Calculated properties

formula; symmetry; theory; remark; result
Gd2WO6; P212121; r²SCAN; -; conventional cell volume (36 atoms) 484.2 Å³
Er2Mn2Rh3C4; Fmmm; GGA-PBE; -; unit cell volume (44 atoms) 530.2 Å³
Nb3Mo3Al2; Pmm2; r²SCAN; -; conventional cell volume (Z = 1) 129.6 Å³
cesium germanium bromide; P212121; HSE06+D3; -; "cell volume V 684.0 Å³; number of formula units Z 4; volume per atom 34.20 Å³"
Sc2Ge; P4/nmm; r²SCAN; -; "unit cell volume (6 atoms) 123.8 Å³; volume per atom 20.63 Å³"
LiAs3; C2/m; r²SCAN; -; "cell volume 159.2 Å³; number of atoms in the cell 8"
In4P2AsSb; P-4m2; GFN1-xTB (tight binding); -; "unit cell volume 229.2 Å³; number of formula units Z 1"
barium fluoride; P21/m; GGA-PBE; -; "volume of the unit cell 349.2 Å³; number of formula units Z 6; volume per atom 19.40 Å³"
SiCN2; Pmn21; MACE-MPA-0 (machine-learned potential); -; "unit cell volume 75.96 Å³; number of atoms in the cell 8"
La2YIrO7; Ama2; SevenNet-0 (machine-learned potential); -; volume of the unit cell (44 atoms) 626.1 Å³
Sn2Ge5Si5; P3m1; PET-OMat-S (machine-learned potential); -; unit-cell volume (Z = 1) 290.6 Å³
τ4-FeAl3Si2; Pbcn; r²SCAN; -; "cell volume 341.3 Å³; number of formula units Z 4"
Fe2Co2NiAl5; R3m; r²SCAN; -; "unit cell volume (hexagonal axes) 382.5 Å³; number of atoms in the cell 30"
HfH2S; Pmmn; r²SCAN; -; cell volume V (Z = 2) 85.60 Å³
NbPdAl; P63/mmc; GGA-PBEsol; -; "volume of the unit cell 92.81 Å³; number of atoms in the cell 6"
SrBiO2Br; Cmcm; PET-OMat-S+D3(BJ) (machine-learned potential); -; "unit-cell volume (20 atoms) 420.1 Å³; volume per atom 21.01 Å³"
Mg2PbSe2Te; Cmc21; r²SCAN; -; volume of the unit cell (Z = 4) 761.5 Å³
Ti2PtPd3; Pmm2; r²SCAN; doubtful: it relaxed to a cell whose proportions differ from the given one's by over 8%; "unit cell volume 91.33 Å³; number of atoms in the cell 6; volume per atom 15.22 Å³"
Ti2PdRh5; I4/mmm; GGA-PBEsol; -; volume of the unit cell (16 atoms) 220.9 Å³
AlCo3; Pm-3m; optB88-vdW; -; "conventional cell volume 45.22 Å³; number of atoms in the cell 4"
InAl2As2Sb; Pm; SOGGA11; -; unit cell volume (Z = 2) 317.7 Å³
TiTaNbCo; F-43m; HSE; -; cell volume V (16 atoms) 243.2 Å³
Ba2CaF6; I4/mmm; r2SCAN0; -; "unit cell volume 313.6 Å³; number of formula units Z 2"
Cs2IrBr6; Fm-3m; r²SCAN; -; "unit cell volume 1239 Å³; number of atoms in the cell 36"
Ti2Co5Al; I41/amd; r²SCAN; -; "cell volume (32 atoms) 393.0 Å³; volume per atom 12.28 Å³"
Pd4Si; Cmmm; vdW-DF; -; "unit cell volume 164.7 Å³; number of atoms in the cell 10"
cesium aluminate; Fd-3m; WC; -; unit cell volume (32 atoms) 539.9 Å³
Zn3H2Cl4; P42/m; r²SCAN; -; conventional cell volume (Z = 2) 423.9 Å³
ZnGa2O2; P63/mmc; r²SCAN; -; "unit-cell volume (Z = 2) 139.0 Å³; volume per atom 13.90 Å³"
Pb2Zn5S6Se; R3m; LDA; -; "conventional cell volume (hexagonal axes) 931.0 Å³; number of atoms in the cell 42; volume per atom 22.17 Å³"
ZrV3C4; Pm-3m; LDA; -; cell volume (Z = 1) 76.62 Å³
CdSn3O4; I4mm; rVV10; -; "cell volume V 288.1 Å³; number of formula units Z 2"